orthorhombic Y$_2$TiO$_5$, Ti-site Al | r²SCAN with HSE06 band edges | zero-phonon transition energy for electron capture by the q = 0 defect 3.92 eV | reorganization energy for electron capture by the q = 0 defect 1.28 eV | average phonon energy ⟨ħω⟩ for electron trapping at a defect of charge 0 59 meV | lower limit on the Huang–Rhys factor for electron capture by a center of charge 0 21.8 | classical ΔE$_b$ for nonradiative electron capture at charge 0 1.36 eV | emission maximum assuming radiative electron capture by a center of charge 0 2.64 eV
Zn2TiO4 [P4322], Nb on Ti's site | r²SCAN with HSE06 band edges (remark: further charges may be stable) | zero-phonon line for hole capture in charge state 0 3.52 eV | Franck–Condon shift for hole capture at charge 0 0.88 eV | average phonon energy for hole capture in charge state 0 65 meV | lower bound to the Huang-Rhys S factor for hole capture at a centre in charge state 0 13.6 | classical activation energy for non-radiative capture of a hole by the defect with charge 0 1.99 eV | vertical emission energy for radiative hole capture by the 0 state 2.65 eV
marcasite-type iron diphosphide, P-site C | r²SCAN with HSE06 band edges (remark: further charges may be stable) | zero-phonon line for hole capture in charge state -1 0.96 eV | Franck–Condon shift for hole capture at charge -1 0.19 eV | average phonon energy for hole capture in charge state -1 50 meV | lower bound to the Huang-Rhys S factor for hole capture at a centre in charge state -1 3.7 | classical activation energy for non-radiative capture of a hole by the defect with charge -1 0.80 eV | vertical emission energy for radiative hole capture by the -1 state 0.77 eV
MgCd2ZnSe4 [I-4], Mg vacancy | r²SCAN+rVV10 with HSE06 band edges (remark: further charges may be stable) | zero-phonon transition energy for electron capture by the q = -1 defect 1.00 eV | reorganization energy for electron capture by the q = -1 defect 0.49 eV | average phonon energy ⟨ħω⟩ for electron trapping at a defect of charge -1 15 meV | lower limit on the Huang–Rhys factor for electron capture by a center of charge -1 33.7 | classical ΔE$_b$ for nonradiative electron capture at charge -1 0.13 eV | emission maximum assuming radiative electron capture by a center of charge -1 0.50 eV
zinc-blende gallium arsenide [F$\bar{4}$3m], Ga-site Na | r²SCAN with HSE06 band edges (remark: further charges may be stable) | zero-phonon line for hole capture in charge state -2 0.68 eV | Franck–Condon shift for hole capture at charge -2 0.23 eV | average phonon energy for hole capture in charge state -2 15 meV | lower bound to the Huang-Rhys S factor for hole capture at a centre in charge state -2 15.6 | vertical emission energy for radiative hole capture by the -2 state 0.45 eV
CaAcAgTe$_3$ [P2$_1$/m], Ac vacancy defect | r²SCAN+rVV10 with HSE06 band edges (remark: further charges may be stable) | zero-phonon line for hole capture in charge state 0 0.76 eV | Franck–Condon shift for hole capture at charge 0 0.37 eV | average phonon energy for hole capture in charge state 0 11 meV | lower bound to the Huang-Rhys S factor for hole capture at a centre in charge state 0 34.8 | classical activation energy for non-radiative capture of a hole by the defect with charge 0 0.10 eV | vertical emission energy for radiative hole capture by the 0 state 0.39 eV
Cd$_2$Ge$_2$As$_3$P [C2], P-site O | r²SCAN+rVV10 with HSE06 band edges | zero-phonon transition energy for electron capture by the q = 0 defect 0.51 eV | reorganization energy for electron capture by the q = 0 defect 0.66 eV | average phonon energy ⟨ħω⟩ for electron trapping at a defect of charge 0 7 meV | lower limit on the Huang–Rhys factor for electron capture by a center of charge 0 93.2 | classical ΔE$_b$ for nonradiative electron capture at charge 0 0.01 eV
Sc$_{11}$Nb$_3$O$_{24}$ [P1], Nb on the Sc site, 1a (0.18, 0.36, 0.88) | r²SCAN with HSE06 band edges (remark: further charges may be stable) | zero-phonon line for hole capture in charge state +1 3.70 eV | Franck–Condon shift for hole capture at charge +1 0.75 eV | average phonon energy for hole capture in charge state +1 74 meV | lower bound to the Huang-Rhys S factor for hole capture at a centre in charge state +1 10.1 | vertical emission energy for radiative hole capture by the +1 state 2.95 eV
Ca$_2$Ge$_3$O$_8$ [C2/m], O-site N, Wyckoff position 4i (0.1, 0, 0.4) | r²SCAN with HSE06 band edges (remark: further charges may be stable) | zero-phonon transition energy for electron capture by the q = 0 defect 2.98 eV | reorganization energy for electron capture by the q = 0 defect 1.20 eV | average phonon energy ⟨ħω⟩ for electron trapping at a defect of charge 0 68 meV | lower limit on the Huang–Rhys factor for electron capture by a center of charge 0 17.7 | classical ΔE$_b$ for nonradiative electron capture at charge 0 0.66 eV | emission maximum assuming radiative electron capture by a center of charge 0 1.78 eV
Ga$_4$AsP$_3$ [P$\bar{4}$3m], As vacancy defect | r²SCAN with HSE06 band edges (remark: further charges may be stable) | zero-phonon line for hole capture in charge state 0 0.98 eV | Franck–Condon shift for hole capture at charge 0 0.52 eV | average phonon energy for hole capture in charge state 0 17 meV | lower bound to the Huang-Rhys S factor for hole capture at a centre in charge state 0 30.8 | classical activation energy for non-radiative capture of a hole by the defect with charge 0 0.10 eV | vertical emission energy for radiative hole capture by the 0 state 0.45 eV
Ca$_4$Al$_2$Si$_2$O$_{11}$ [C2], Si-site P | r²SCAN with HSE06 band edges | zero-phonon line for hole capture in charge state -3 4.94 eV | Franck–Condon shift for hole capture at charge -3 1.35 eV | average phonon energy for hole capture in charge state -3 69 meV | lower bound to the Huang-Rhys S factor for hole capture at a centre in charge state -3 19.6 | classical activation energy for non-radiative capture of a hole by the defect with charge -3 2.39 eV | vertical emission energy for radiative hole capture by the -3 state 3.59 eV
Cd4SeS3 [Pmn21], interstitial S | r²SCAN+rVV10 with HSE06 band edges | zero-phonon transition energy for electron capture by the q = +1 defect 1.52 eV | reorganization energy for electron capture by the q = +1 defect 0.44 eV | average phonon energy ⟨ħω⟩ for electron trapping at a defect of charge +1 28 meV | lower limit on the Huang–Rhys factor for electron capture by a center of charge +1 15.4 | classical ΔE$_b$ for nonradiative electron capture at charge +1 0.67 eV | emission maximum assuming radiative electron capture by a center of charge +1 1.08 eV
cubic perovskite barium zirconate, Zr self-interstitial | r²SCAN with HSE06 band edges (remark: further charges may be stable) | zero-phonon line for hole capture in charge state +3 3.82 eV | Franck–Condon shift for hole capture at charge +3 1.06 eV | average phonon energy for hole capture in charge state +3 63 meV | lower bound to the Huang-Rhys S factor for hole capture at a centre in charge state +3 16.7 | classical activation energy for non-radiative capture of a hole by the defect with charge +3 1.81 eV | vertical emission energy for radiative hole capture by the +3 state 2.76 eV
aluminum tantalate (AlTaO$_4$) [I4$_1$md], O vacancy defect, 8b (0, 0.2, 0.25) | r²SCAN with HSE06 band edges (remark: further charges may be stable) | zero-phonon line for hole capture in charge state +1 3.36 eV | Franck–Condon shift for hole capture at charge +1 1.21 eV | average phonon energy for hole capture in charge state +1 66 meV | lower bound to the Huang-Rhys S factor for hole capture at a centre in charge state +1 18.4 | classical activation energy for non-radiative capture of a hole by the defect with charge +1 0.95 eV | vertical emission energy for radiative hole capture by the +1 state 2.15 eV
Ti$_3$GeO$_8$ [C222], O-site N, on the 4g position, fractional coordinates 0, 0.2, 0 | r²SCAN with HSE06 band edges (remark: further charges may be stable) | zero-phonon transition energy for electron capture by the q = 0 defect 2.35 eV | reorganization energy for electron capture by the q = 0 defect 1.06 eV | average phonon energy ⟨ħω⟩ for electron trapping at a defect of charge 0 67 meV | lower limit on the Huang–Rhys factor for electron capture by a center of charge 0 15.9 | emission maximum assuming radiative electron capture by a center of charge 0 1.29 eV
Mg$_3$Nb$_2$O$_8$ [Cmce], O-site Cl, 8f site at (0, 0.0, 0.24) | r²SCAN with HSE06 band edges (remark: further charges may be stable) | zero-phonon line for hole capture in charge state 0 4.75 eV | Franck–Condon shift for hole capture at charge 0 0.79 eV | average phonon energy for hole capture in charge state 0 84 meV | lower bound to the Huang-Rhys S factor for hole capture at a centre in charge state 0 9.4 | classical activation energy for non-radiative capture of a hole by the defect with charge 0 4.95 eV | vertical emission energy for radiative hole capture by the 0 state 3.96 eV